Computed values

Crystal, Space group, Case, Method, Remark, Result
TiPtSi (titanium platinum silicide), F-43m, -, GW (G₀W₀@PBE), -, calculated minimum vertical band gap 2.382 eV
YSi2, P6/mmm, on the lattice of YGa2, LAK, -, DOS within ~0.2 eV of EF 0.579 states/eV per atom; avg. Fermi velocity vF 7.386 10⁵ m/s
AlWO4 (aluminum tungsten oxide), C2/m, -, "r2SCAN+rVV10 with independent particles and HSE06's gap, where absorption reaches 1 per μm", "by direct transitions alone, 0.09 eV above the indirect gap", photon energy at which the absorption coefficient reaches 1 μm⁻¹ 2.44 eV
ordered K0.75Li0.25, Fm-3m, -, DFT-LDA, -, calculated bandgap 0.00 eV
CaNi2Si2, I4/mmm, -, AM05, -, DOS within ~0.2 eV of EF 0.572 states/eV per atom
ReFeP, Pnma, -, r²SCAN, -, maximum on-site magnetic moment 3.07 Bohr magnetons; μ_0M_s 0.00 T; spin polarization ratio at the Fermi energy (absolute value) 0.0 %; energy advantage of parallel spin alignment over the best alternative arrangement -36 meV per magnetic atom
ordered In0.5Ga0.5P, P3m1, +2.4% uniaxial strain along [0001], GGA-PBEsol, -, elastic tensor component C33 149.9 GPa; elastic tensor component C44 31.96 GPa; elastic strain energy 5.521 meV atom⁻¹; uniaxial tensile stress (negative in compression) 3.424 GPa; Poisson's ratio (Hill) 0.257; polycrystalline P-wave velocity 5.205 km/s
BeSeTeZn, P3m1, -1.5% biaxial strain in the (0001) plane, GGA-PBEsol, -, calculated bandgap 1.37 eV